{"compound": "Ge3PO4F3", "space_group": "P1", "method": "DFT (r2SCAN)", "static dielectric constant ε_0": 8.7}
{"compound": "InSnMoO6", "space_group": "P42nm", "method": "r2SCAN+U and HSE06", "static dielectric constant ε_0": 28.0}
{"compound": "AlZnBO4", "space_group": "I-4", "system": "(001)-plane biaxial strain: -1.6%", "method": "DFT (r2SCAN)", "static dielectric constant ε_0": 6.6}
{"compound": "Be4ZnSe5", "space_group": "R3m", "method": "DFT (PBEsol)", "static dielectric constant ε_0": 8.3}
{"compound": "TeO3", "space_group": "C2/m", "method": "r2SCAN and r2SCAN+rVV10", "static dielectric constant ε_0": 6.8}
{"compound": "LaTeF", "space_group": "P63/mmc", "method": "DFT (r2SCAN)", "static dielectric constant ε_0": 19.1}
{"compound": "Na2MoO4", "space_group": "Fd-3m", "method": "revPBE+D3", "static dielectric constant ε_0": 6.1, "experiment": "static permittivity 4.1 (α, ceramic, at 13.394 GHz, sintered at 660 °C)"}
{"compound": "KVO2(SO4)", "space_group": "P212121", "method": "DFT (r2SCAN)", "static dielectric constant ε_0": 9.9}
{"compound": "KDyC2O6", "space_group": "C2/c", "method": "DFT (r2SCAN)", "static dielectric constant ε_0": 7.6}
{"compound": "Y2ScInN4", "space_group": "Cmmm", "method": "DFT (r2SCAN)", "remark": "doubtful", "static dielectric constant ε_0": 92.5}
{"compound": "LiYTeSe", "space_group": "R3m", "method": "DFT (PBEsol)", "static dielectric constant ε_0": 19.3}
{"compound": "TaScLa2O7", "space_group": "Imma", "method": "DFT (r2SCAN)", "static dielectric constant ε_0": 36.3}
{"compound": "ordered Ga0.2Al0.8P", "space_group": "I-4", "system": "(110)-plane biaxial strain: -0.5%", "method": "DFT (PBEsol)", "static dielectric constant ε_0": 10.9}
{"compound": "CsAcSSe", "space_group": "R3m", "method": "DFT (PBEsol)", "static dielectric constant ε_0": 11.9}
{"compound": "fluorite CdF2", "method": "DFT (PBE)", "static dielectric constant ε_0": 9.8, "experiment": "static permittivity 8.3 (fluorite)"}
{"compound": "ZnBiO3", "space_group": "R3", "method": "DFT (r2SCAN)", "static dielectric constant ε_0": 27.5}
{"compound": "In2MgGeN4", "space_group": "I-42m", "method": "r2SCAN+D3(BJ)-ATM", "remark": "doubtful", "static dielectric constant ε_0": 10.6}
{"compound": "ordered TiPtSi0.75Ge0.25", "space_group": "P-43m", "method": "DFT (PBEsol)", "remark": "doubtful", "static dielectric constant ε_0": 23.2}
{"compound": "Mg2SiO4", "space_group": "Fd-3m", "method": "DFT (r2SCAN)", "static dielectric constant ε_0": 7.5, "experiment": "Mg2SiO4 (forsterite, Pnma): static permittivity 6.5"}
{"compound": "WZn2MgN4", "space_group": "I-42m", "method": "DFT (r2SCAN)", "static dielectric constant ε_0": 11.4}
{"compound": "Cd2TeSe", "space_group": "R3m", "method": "r2SCAN and r2SCAN+rVV10", "static dielectric constant ε_0": 10.5}
{"compound": "Pb9Cl2O8F16", "space_group": "R-3", "method": "r2SCAN and r2SCAN+rVV10", "static dielectric constant ε_0": 21.5}
{"compound": "NbSbO4", "space_group": "Pc", "method": "r2SCANh", "static dielectric constant ε_0": 22.8}
{"compound": "rutile MnF2", "space_group": "P42/mnm", "method": "PBE+U", "static dielectric constant ε_0": 8.0}